DFT results

Cs6H2ClF3 in C2/m by r²SCAN+rVV10 → mean Bader atomic volume of cesium 38.4 Å³, mean Bader atomic volume of hydrogen 21.1 Å³, mean Bader atomic volume of chlorine 35.5 Å³, mean Bader atomic volume of fluorine 18.4 Å³
ScRhGa5 in P4/mmm by r²SCAN → T_c using a Morel–Anderson pseudopotential μ* of 0.10 0.47 K, T_c using a Morel–Anderson pseudopotential μ* of 0.16 0.00 K
Ag2 Cs3 F9 K1 in P-3m1 by HSE06 → calculated E_g^dir 1.10 eV
Cl4 Ga1 Li1 in P21/c, (010) slab, outermost layer Li, subsurface Cl, from the bulk band edges by HSE06 → conduction band minimum below the vacuum level 2.8 eV